Calculated properties

Ti2PtSiGe (I4/m); r²SCAN; conventional cell volume (Z = 8): 607.9 Å³
gallium sesquisulfide (Ga2S3) (R-3c); PBE; cell volume V (hexagonal axes): 565.3 Å³; number of formula units Z: 6